Computed values

HSE06 hybrid DFT predicts that Au3SbS3 (R3c) (temperature: 300) has a phonon thermal conductivity along c at room temperature from Boltzmann transport calculations with the HSE06 hybrid functional of 1.54 W/mK.